Calculated properties

compound  symmetry  method  result  lab value
trigonal Gd4NH4  P-3m1, #164  r2SCAN  volumetric mass density 7.67 g/cm3; energy relative to the most stable decomposition products 27 meV/atom; atomization energy per atom 4.22 eV per atom; DOS at EF 0.20 per eV per atom  -
rhombohedral Tl3CO3F  R3m, #160  r2SCAN+rVV10  volumetric mass density 8.25 g/cm3; energy relative to the most stable decomposition products 43 meV/atom; atomization energy per atom 4.39 eV per atom  -
LuCdCCl  P-3m1  r2SCAN+D4  volumetric mass density 7.39 g/cm3; energy relative to the most stable decomposition products 344 meV/atom  -
TaV  Pm-3m  PBEsol  volumetric mass density 12.54 g/cm3; average nearest-neighbor distance ⟨dNN⟩ 2.712 Å; a 3.132 Å; V-site bond length averaged over the 8 nearest neighbours 2.712 Å  -
rhombohedral In5Pd12Ba2  R-3m, #166  r2SCAN  volumetric mass density 9.57 g/cm3; atomization energy per atom 3.92 eV per atom; DOS at EF 0.32 per eV per atom  -
triclinic Mn2SrO4  P-1, #2  r2SCAN+U+rVV10  volumetric mass density 4.72 g/cm3; energy relative to the most stable decomposition products 37 meV/atom  -
monoclinic SnSrS2  Pm, #6  vdW-DF-cx  volumetric mass density 4.35 g/cm3; energy relative to the most stable decomposition products 10 meV/atom  -
CaCu3Ge4O12  Im-3  r2SCAN  volumetric mass density 6.30 g/cm3; energy relative to the most stable decomposition products 45 meV/atom; atomization energy per atom 4.81 eV per atom  -
trigonal SnAlSrH  P3m1, #156  r2SCAN  volumetric mass density 4.35 g/cm3; energy relative to the most stable decomposition products -75 meV/atom  -
Heusler ZnNi2Ge  -  r2SCAN  volumetric mass density 8.99 g/cm3; energy relative to the most stable decomposition products 49 meV/atom; atomization energy per atom 3.87 eV per atom; DOS at EF 0.44 per eV per atom  -
Ba3Er4O9  R32  r2SCAN  volumetric mass density 7.69 g/cm3  -
monoclinic Al2CoNa3O6  C2/m, #12  r2SCAN  volumetric mass density 4.12 g/cm3; energy relative to the most stable decomposition products 18 meV/atom; atomization energy per atom 5.07 eV per atom  -
monoclinic AuAg2I3  C2, #5  r2SCAN  volumetric mass density 6.35 g/cm3; energy relative to the most stable decomposition products 28 meV/atom; atomization energy per atom 2.36 eV per atom  -
LiCo2Ge  Fm-3m  r2SCAN  volumetric mass density 7.71 g/cm3; energy relative to the most stable decomposition products 95 meV/atom; atomization energy per atom 3.80 eV per atom; DOS at EF 0.37 per eV per atom  -
monoclinic Ca2C3  C2/m, #12  r2SCAN  volumetric mass density 2.66 g/cm3; atomization energy per atom 5.67 eV per atom  -
rhombohedral ordered BiIn0.5Al0.5Se3  R3m, #160  optB86b-vdW  volumetric mass density 6.53 g/cm3  -
trigonal AsTeI  P3m1, #156  r2SCAN+rVV10  volumetric mass density 5.72 g/cm3; energy relative to the most stable decomposition products -31 meV/atom; atomization energy per atom 2.46 eV per atom  -
triclinic FeSiF6  P-1, #2  r2SCAN+U  volumetric mass density 3.59 g/cm3; energy relative to the most stable decomposition products -34 meV/atom  -
orthorhombic NiLaH4  Cmcm, #63  r2SCAN  volumetric mass density 5.87 g/cm3; energy relative to the most stable decomposition products -12 meV/atom; atomization energy per atom 3.54 eV per atom; DOS at EF 0.17 per eV per atom  -
orthorhombic PbCa3N  Pnma, #62  r2SCAN  volumetric mass density 4.60 g/cm3; energy relative to the most stable decomposition products 17 meV/atom; atomization energy per atom 3.68 eV per atom; DOS at EF 0.11 per eV per atom  -
tetragonal ordered KIn0.5Ga0.5Te2  I-42m, #121  r2SCAN+rVV10  volumetric mass density 4.90 g/cm3; atomization energy per atom 3.05 eV per atom  -
rhombohedral Ti3ON  R3m, #160  r2SCAN  volumetric mass density 5.16 g/cm3; energy relative to the most stable decomposition products 55 meV/atom; atomization energy per atom 6.28 eV per atom; DOS at EF 0.56 per eV per atom  -
tetragonal GaNaTe2  I-42d, #122  r2SCAN+rVV10  volumetric mass density 4.39 g/cm3; energy relative to the most stable decomposition products 19 meV/atom; atomization energy per atom 2.98 eV per atom  -
cubic tin(IV) selenite  Pa-3, #205  r2SCAN  volumetric mass density 4.45 g/cm3; energy relative to the most stable decomposition products -46 meV/atom; atomization energy per atom 3.96 eV per atom  density = 4.534 g/cm³ (α, cubic, single crystal, calculated from X-ray cell)
monoclinic TaTiLuO6  Cc, #9  PBE  volumetric mass density 7.81 g/cm3; energy relative to the most stable decomposition products 43 meV/atom; atomization energy per atom 7.15 eV per atom  -
orthorhombic Cd3Mn3As2Te3  Imm2, #44  r2SCAN+rVV10  volumetric mass density 5.55 g/cm3; energy relative to the most stable decomposition products 61 meV/atom; atomization energy per atom 2.95 eV per atom  -
CaZrO3  R3c  r2SCAN  volumetric mass density 4.49 g/cm3; energy relative to the most stable decomposition products 12 meV/atom; atomization energy per atom 6.84 eV per atom  CaZrO3 (perovskite type, Pnma): density = 4.621 g/cm³ (X-ray cell volume)
tetragonal Co2LiAs2  I4/mmm, #139  r2SCAN  volumetric mass density 6.16 g/cm3; energy relative to the most stable decomposition products 69 meV/atom; atomization energy per atom 3.64 eV per atom; DOS at EF 0.44 per eV per atom  -
rhombohedral Sn3AgSbTe5  R3m, #160  r2SCAN  volumetric mass density 6.55 g/cm3; energy relative to the most stable decomposition products 17 meV/atom; atomization energy per atom 2.84 eV per atom  -
cubic BePd  P213, #198  r2SCAN  volumetric mass density 8.33 g/cm3; energy relative to the most stable decomposition products 121 meV/atom; atomization energy per atom 4.40 eV per atom; DOS at EF 0.31 per eV per atom  BePd (Pm-3m): density = 8.54 g/cm³ (X-ray density)
Y2MnNiPb2  P-4m2  PBEsol  volumetric mass density 8.755 g/cm3; average nearest-neighbor distance ⟨dNN⟩ 2.835 Å; a 4.405 Å; lattice parameter c 6.898 Å; Ni-site bond length averaged over the 12 nearest neighbours 2.957 Å  -
orthorhombic RuTmGe  Pnma, #62  r2SCAN  volumetric mass density 10.51 g/cm3; energy relative to the most stable decomposition products -25 meV/atom; DOS at EF 0.79 per eV per atom  -